Computed values

Formula & Symmetry & Functional & Occupation n_5s per In atom & Occupied In 5s band centre relative to E$_{F}$ [eV] & Occupation n_5p per In atom & Occupied In 5p band centre relative to E$_{F}$ [eV] \\
\hline
LaYIn4 & Imm2 & r2SCAN meta-GGA & 1.0 & -5.90 & 2.1 & -2.63 \\